First-principles data

With r2SCAN, we obtain for Sc2Ag2CeS6 in C2/m, No. 12 an avg. Bader charge (Ag) of 0.48 e, an avg. Bader charge (Ce) of 1.93 e, an avg. Bader charge (Sc) of 1.88 e and an avg. Bader charge (S) of -1.11 e.

With r2SCAN, we obtain for marcasite FeS2 in Pnnm, No. 58 a F_vib(50 K) of 60 meV/atom, a F_vib(100 K) of 60 meV/atom, a F_vib(200 K) of 53 meV/atom, a F_vib(298 K) of 39 meV/atom, a F_vib(600 K) of -42 meV/atom and a F_vib(1000 K) of -206 meV/atom.

With r2SCAN, we obtain for Gd3BiO3 in C2/m (at 600 K) a lattice thermal conductivity (κl) along [100] of 1.2 W/m·K, a lattice thermal conductivity κl in the b direction of 1.8 W/m·K and a LTC along the c-axis of 1.0 W/m·K.

Calculations on antimony at a substitutional site neighboring fluorine in an interstitial position in diamond cubic Si in Fd-3m, No. 227 with HSE06 yield a metastable charge-state transition level (2+/1+) referenced to the VBM of 0.79 eV and a metastable charge-state transition level (2+/1+) under the CBM of 0.35 eV.

With HSE06+SOC, we obtain for p-type transport in CoHfP in Pnma, No. 62 a (PF/τ)_max (300 K) of 10 ×10¹⁰ W/(m K² s), a (PF/τ)_max (600 K) of 10 ×10¹⁰ W/(m K² s) and a (PF/τ)_max (900 K) of 5.0 ×10¹⁰ W/(m K² s).

Calculations on a neutral oxygen vacancy in MoGaSr2O6 in P21/c, No. 14 (site 4e at 0.29 -0.0 0.25, O-rich) with r²SCAN+U yield a formation enthalpy of 4.6 eV.

With r2SCAN, we obtain for Ti3Sc2Ge4 in P21/c, No. 14 a K0 of 112 GPa.

Calculations on PdV2C in R-3m, No. 166 with r2SCAN yield an elastic shear modulus of 102 GPa, a tensile modulus of 266 GPa, a Poisson's ratio of 0.30, a calculated density of 7.78 g/cc, a bulk modulus of elasticity of 219 GPa and a universal anisotropy index A^U of 1.0.

With r2SCAN, we obtain for FeVNb6 in I4/mmm, No. 139 a principal EFG component Vzz at the V site of -3.13 ×10²¹ V/m², an asymmetry parameter of the electric field gradient at V of 0.22, an absolute value of the nuclear quadrupole coupling constant of vanadium of 3.93 MHz, a maximum vanadium nuclear quadrupole resonance (NQR) frequency of 0.839 MHz, a principal EFG component Vzz at the Fe site of -0.90 ×10²¹ V/m² and an asymmetry parameter of the electric field gradient at Fe of 0.22.

Calculations on PtGe2 in P-1, No. 2 with r2SCAN yield a shortest Ge–Ge bond length of 2.46 Å and a nearest-neighbour Pt–Ge distance of 2.53 Å.

Calculations on RaP2O6 in P-31m, No. 162 (on the lattice of RaAs2O6) with PET-MAD-S 1.6 (machine-learned potential) yield a Voigt–Reuss–Hill shear modulus of 57.85 GPa, a Young's modulus E in the Hill approximation of 137.6 GPa, a single-crystal elastic constant C11 of 194.5 GPa, a single-crystal elastic constant C12 of 32.64 GPa, a single-crystal elastic constant C13 of 27.68 GPa and a single-crystal elastic constant C33 of 118.6 GPa.

Calculations on MnY4S7 in Cm, No. 8 with r2SCAN yield a K0 of 77 GPa.

With r2SCAN, we obtain for LaNaOSe in P4/nmm a lattice parameter a of 4.185 Å, a unit-cell edge length c of 9.716 Å, a calculated density of 5.012 g/cc and a mean NN distance of 2.616 Å.

With r2SCAN, we obtain for Pu3HgK4O12 in Im-3m, No. 229 a magnitude of the spin contribution to the plutonium magnetic moment in the presence of SOC of 1.80 μ_B and a total spin magnetic moment with spin-orbit coupling of 5.65 μB per formula unit.

With r²SCAN with HSE06 band edges, we obtain for an oxygen vacancy in edgarbaileyite (Hg6Si2O7) (site 4i at 0.19 0 0.88, in equilibrium with the phases into which the crystal would decompose) (remark: further charges may be stable) a defect formation energy at the valence band maximum (q = +2) of 1.10 eV, a defect formation energy at the valence band maximum (q = +1) of 2.19 eV, a defect formation energy at the valence band maximum (q = 0) of 2.67 eV and a defect formation energy at the valence band maximum (q = -2) of 7.01 eV.

Calculations on AuCuLa2 in Amm2, No. 38 with r2SCAN yield a volume-specific absorption cross-section σ_abs/V of a small sphere in H₂O (400–700 nm) of 28 μm²/μm³ and a volume-specific absorption cross-section σ_abs/V of a small sphere in H₂O (700–1350 nm) of 5.3 μm²/μm³.

Calculations on LaCe3Ac2N6 in C2/m with r2SCAN yield a magnitude of the spin contribution to the cerium magnetic moment in the presence of SOC of 0.45 μ_B.

Calculations on TaN(10-10) (P-6m2)/VB(010) with r²SCAN+rVV10 yield a W_sep of 5.42 J/m², a shortest distance across the interface of 1.89 Å and a work function of TaN minus that of VB of 1.45 eV.

Calculations on βII-VLi3O4 with r2SCAN yield a highest linear electro-optical (Pockels) coefficient of 0.63 pm/V, a (n³r)_max of 3.45 pm/V and a maximum electro-optic figure of merit n³r/ε (ε along the field) of 0.53 pm/V.

With r²SCAN with HSE06 band edges, we obtain for Ca vacancy in CaZnF4 in I41/a a zero-phonon line (ZPL) for electron capture at q = 0 of 6.45 eV, a structural relaxation energy after a defect of charge 0 captures an electron of 3.10 eV, an emission peak energy for radiative electron capture in charge state 0 of 3.36 eV and a free-to-bound emission linewidth at 300 K (electron capture in charge state 0) of 1.10 eV.

Calculations on Al3Co2Mn5V2 in I-4m2, No. 119 (double counting: fixed, bands: r2scan, kelvin: 600) with r²SCAN+DMFT at 600 K with a fixed double counting yield a sensitivity of the electrical resistivity to a factor-of-ten decrease in the assumed scattering rate of 25 %, a S²σ (paramagnetic, DMFT, T = 600 K) of 2.9 μW/(cm K²) and a paramagnetic DMFT electronic thermal conductivity at 600 K of 5.2 W/m·K.

Calculations on Ba2ThUS6 in P21/c with r²SCAN+rVV10 yield an avg. Bader charge (Ba) of 1.53 e, an avg. Bader charge (Th) of 2.36 e, an avg. Bader charge (U) of 2.14 e and an avg. Bader charge (S) of -1.26 e.

With r2SCAN, we obtain for Ga7NAs6 in R3m a calculated density of 5.351 g/cc, a mean NN distance of 2.342 Å, a lattice parameter a of 3.912 Å, a unit-cell edge length c of 66.83 Å and a mean distance d_avg of the 4 nearest atoms from the As site of 2.425 Å.

Calculations on CrBiF6 in R-3, No. 148 with HSE06 yield a theoretical band-gap energy of 5.0 eV.

Calculations on Cd5SeS4 in R3m with HSE06+D3 yield a theoretical band-gap energy of 1.8 eV.

With r2SCAN, we obtain for Ga3AuSr2 in P-6m2, No. 187 a calculated density of 6.24 g/cc.

Calculations on p-type transport in pre-perovskite TiPbO3 with HSE06+SOC yield a maximum power factor per unit relaxation time (PF/τ) for Seebeck magnitudes ≥ 100 μV/K at 300 K of 5.3 ×10¹⁰ W/(m K² s).

Calculations on Sn2Si2O7 in P-1, No. 2 with HSE06 yield a theoretical band-gap energy of 4.0 eV.

Calculations on MgGeSbAs in I212121, No. 24 with HSE06 yield a theoretical band-gap energy of 1.0 eV.

With r2SCAN, we obtain for Nb2RhAl3 in P63/mmc a reflectance (λ = 450 nm) of 52 %, a reflectance (λ = 550 nm) of 49 %, a reflectance (λ = 633 nm) of 53 % and a reflectance (λ = 650 nm) of 54 %.

With r2SCAN, we obtain for V2C in Pbcn, No. 60 an elastic shear modulus of 125 GPa, a tensile modulus of 322 GPa, a Poisson's ratio of 0.29, a calculated density of 5.84 g/cc, a bulk modulus of elasticity of 260 GPa and a universal anisotropy index A^U of 0.17. In the lab, V2C (hexagonal, P63/mmc) shows a density of 5.75 g/cm³ (theoretical).

Calculations on AlCuSrSe3 in P21/m, No. 11 with r²SCAN+SOC yield a VB spin splitting of 0.00 meV, a linear-in-k valence-band spin-splitting parameter of 0.00 eV Å, a conduction-electron spin splitting of 0.00 meV and a SOC-induced spin-splitting parameter α (conduction band) of 0.00 eV Å.